Calculated properties

Compound, Theory, Result
cubic MgPd(110) deposited on monoclinic BaBiO3(111), r2SCAN+rVV10, shortest interfacial contact distance 1.95 Å; interfacial dipole energy -0.13 eV
"trigonal SiO2(01-11) deposited on monoclinic La2SiO5(100), fit 3", r2SCAN+rVV10, shortest interfacial contact distance 1.62 Å
orthorhombic NiSi(111) deposited on chalcopyrite-type ZnSnSb2(110), r2SCAN+rVV10, shortest interfacial contact distance 2.42 Å; interfacial dipole energy -0.0145 eV
Pm-3m LaSn3(100) on Pnma GeSe(100), r2SCAN+rVV10, shortest interfacial contact distance 3.01 Å; interfacial dipole energy -0.582 eV